Calculated properties

Formula & Symmetry & Functional & Bulk modulus calculated with the HSE06 hybrid functional [GPa] & Shear modulus (HSE06) [GPa] & Elastic modulus E at the HSE06 level [GPa] \\
\hline
Ba3SrO4 & Pm-3m & HSE06 & 79 & 41 & 105 \\